crystal; space group; case; method; remark; result; measured
Sc3SbTe3; I4132; at 600 K; r2SCAN+rVV10; -; "median mean free path of heat carriers 21 nm; thermal-conductivity-weighted median phonon group velocity 1.9 km/s; median relaxation time of heat-carrying phonons 13 ps"; -
YHf6Ru4Al; P4/mmm; partner: MgO(001); r2SCAN meta-GGA; -; work of adhesion to the (001) face of MgO calculated with the r²SCAN meta-GGA 0.45 J m-2; -
ZnGe2F6; C2/c; -; r2SCAN+rVV10; -; "energy above the hull (EAH) 120 meV atom⁻¹; cohesive energy of the solid 3.95 eV per atom; D_calc 3.54 g cm⁻³"; -
cubic perovskite CsHgF3(100); -; top layer HgF2, then CsF, from the bulk band edges; HSE06 hybrid DFT; -; E_vac − E_VBM 6.88 eV; -
YMg2Cr3S8; R-3m; -; r2SCAN meta-GGA; -; bulk modulus K 78 GPa; -
Hg8Cd7VTe8S8; P1; -; r2SCAN+rVV10; the magnetic order is undecided; total magnetic moment per atom 0.09 μB/atom; -
BaF2(110)/InTaO4(110); -; -; r2SCAN+rVV10 with HSE06 band edges; -; "valence band offset (BaF2 relative to InTaO4) -1.65 eV; conduction band offset (BaF2 relative to InTaO4) 1.83 eV"; -
Ac2InCrS6; #14; -; r2SCAN meta-GGA; -; "principal EFG component V_zz at the In site 4.29 ×10²¹ V/m²; EFG asymmetry (In) 0.63; magnitude of the In quadrupole coupling constant 80.1 MHz; position of the highest-frequency peak in the indium NQR spectrum 12.9 MHz; principal EFG component V_zz at the Cr site 2.24 ×10²¹ V/m²; EFG asymmetry (Cr) 0.16"; -
CrFe2As6; #10; -; r2SCAN meta-GGA; -; DOS at the Fermi level 0.27 per eV per atom; -
K3VO3S; P21/m; Sm on K's site, site 2e at 0.72 0.25 0.22; r2SCAN with HSE06 band edges; "further charges may be stable; 4f levels left out"; "E(+2/+1) - E_VBM 2.62 eV; E_CBM - E(+2/+1) 1.72 eV; E(+1/0) - E_VBM 3.15 eV; E_CBM - E(+1/0) 1.19 eV"; -
Sc2O2Se; #164; -; r2SCAN+rVV10; -; bulk modulus K 141 GPa; -
NaCl-type lanthanum monosulphide(111); -; top layer La, then S; r2SCAN+rVV10; -; work function φ 3.47 eV; LaS (phase not stated): work function = 3.73 eV (1500 K, thermionic emission)